Calculated properties

formula & symmetry & functional & unit cell volume [Å³] & number of formula units Z \\
\hline
NbIrSr₂O₆ & C2/m & r2SCAN & 252.2 & 2 \\